Task: estimate the r2SCAN result for Sc3RuCu2 (Cmmm, #65).
Answer: interband ε2 (3 eV) 9.2 and interband ε2 (5 eV) 9.8

Task: estimate the r2SCAN result for Ru5Pt4 (I4/mmm, #139).
Answer: interband ε2 (3 eV) 19 and interband ε2 (5 eV) 5.7

Task: estimate the r2SCAN result for Tc2H (P-3m1, #164).
Answer: interband ε2 (0.5 eV) 25, interband ε2 (0.75 eV) 22, interband ε2 (1 eV) 33, interband ε2 (1.25 eV) 29, interband ε2 (1.5 eV) 26 and interband ε2 (2 eV) 31

Task: estimate the r2SCAN result for TiPd3In2 (Cmmm, #65).
Answer: interband ε2 (0.5 eV) 79, interband ε2 (0.75 eV) 41, interband ε2 (1 eV) 30, interband ε2 (1.25 eV) 28, interband ε2 (1.5 eV) 23 and interband ε2 (2 eV) 20

Q: What does r2SCAN give for Ta5W (C2/m)?
A: The interband ε2 (3 eV) is 17 and the interband ε2 (5 eV) is 15.

Task: estimate the r2SCAN result for Rh6Be5As (Cmmm).
Answer: interband ε2 (3 eV) 15 and interband ε2 (5 eV) 6.2

Q: What does r2SCAN give for Sc4RuIr3 (I4/mmm, #139)?
A: The interband ε2 (0.5 eV) is 41, the interband ε2 (0.75 eV) is 34, the interband ε2 (1 eV) is 47, the interband ε2 (1.25 eV) is 35, the interband ε2 (1.5 eV) is 27 and the interband ε2 (2 eV) is 12.

Q: What does r2SCAN give for Sr5Pt2Ag (I4/mcm, #140)?
A: The interband ε2 (3 eV) is 5.0 and the interband ε2 (5 eV) is 3.4.

Q: What does r2SCAN give for SrCo2Al9 (P6/mmm, #191)?
A: The interband ε2 (0.5 eV) is 4.5, the interband ε2 (0.75 eV) is 7.2, the interband ε2 (1 eV) is 18, the interband ε2 (1.25 eV) is 23, the interband ε2 (1.5 eV) is 24 and the interband ε2 (2 eV) is 34.

Q: What does r2SCAN give for K2PaWO6 (Fm-3m, #225)?
A: The interband ε2 (3 eV) is 0.00 and the interband ε2 (5 eV) is 7.4.

Task: estimate the r2SCAN result for BaRh2In9 (P6/mmm).
Answer: interband ε2 (0.5 eV) 17, interband ε2 (0.75 eV) 27, interband ε2 (1 eV) 38, interband ε2 (1.25 eV) 58, interband ε2 (1.5 eV) 58 and interband ε2 (2 eV) 29

Q: What does r2SCAN+rVV10 give for Bi3S4 (C2/m, #12)?
A: The interband ε2 (0.5 eV) is 8.2, the interband ε2 (0.75 eV) is 11, the interband ε2 (1 eV) is 9.7, the interband ε2 (1.25 eV) is 6.3, the interband ε2 (1.5 eV) is 4.9 and the interband ε2 (2 eV) is 7.5.

Q: What does r2SCAN give for Ni5Si3 (I4cm, #108)?
A: The interband ε2 (3 eV) is 9.8 and the interband ε2 (5 eV) is 9.3.

Task: estimate the r2SCAN+rVV10 result for Cs3Tl2AgBr9 (P-3m1, #164).
Answer: interband ε2 (3 eV) 1.7 and interband ε2 (5 eV) 2.0

Task: estimate the r2SCAN result for LaPt2Zn (Pmmn, #59).
Answer: interband ε2 (0.5 eV) 27, interband ε2 (0.75 eV) 24, interband ε2 (1 eV) 22, interband ε2 (1.25 eV) 25, interband ε2 (1.5 eV) 30 and interband ε2 (2 eV) 20

Q: What does r2SCAN give for ZrTiCu2Sn4 (P4mm, #99)?
A: The interband ε2 (0.5 eV) is 46, the interband ε2 (0.75 eV) is 34, the interband ε2 (1 eV) is 22, the interband ε2 (1.25 eV) is 26, the interband ε2 (1.5 eV) is 30 and the interband ε2 (2 eV) is 27.

Task: estimate the r2SCAN result for Y2PdCu (P4/mmm, #123).
Answer: interband ε2 (0.5 eV) 45, interband ε2 (0.75 eV) 32, interband ε2 (1 eV) 17, interband ε2 (1.25 eV) 15, interband ε2 (1.5 eV) 10 and interband ε2 (2 eV) 6.7

Task: estimate the r2SCAN result for RhAl4Ge (I4_1/amd, #141).
Answer: interband ε2 (0.5 eV) 36, interband ε2 (0.75 eV) 11, interband ε2 (1 eV) 8.3, interband ε2 (1.25 eV) 9.1, interband ε2 (1.5 eV) 11 and interband ε2 (2 eV) 20

Q: What does r2SCAN give for TiPd4Au4 (I4/mmm)?
A: The interband ε2 (0.5 eV) is 65, the interband ε2 (0.75 eV) is 46, the interband ε2 (1 eV) is 36, the interband ε2 (1.25 eV) is 48, the interband ε2 (1.5 eV) is 47 and the interband ε2 (2 eV) is 28.

Task: estimate the r2SCAN result for Sc2NiPd (Fm-3m, #225).
Answer: interband ε2 (3 eV) 8.4 and interband ε2 (5 eV) 12

Task: estimate the r2SCAN result for Zr6RuAs2 (P-62m, #189).
Answer: interband ε2 (0.5 eV) 59, interband ε2 (0.75 eV) 51, interband ε2 (1 eV) 36, interband ε2 (1.25 eV) 34, interband ε2 (1.5 eV) 32 and interband ε2 (2 eV) 21

Q: What does r2SCAN give for La2PdAl4Ge2 (I4/mmm, #139)?
A: The interband ε2 (3 eV) is 19 and the interband ε2 (5 eV) is 9.1.

Task: estimate the r2SCAN result for SrPd2Ge (Pmmn, #59).
Answer: interband ε2 (3 eV) 6.6 and interband ε2 (5 eV) 6.4

Task: estimate the r2SCAN result for ScZr2 (P6/mmm, #191).
Answer: interband ε2 (3 eV) 19 and interband ε2 (5 eV) 5.9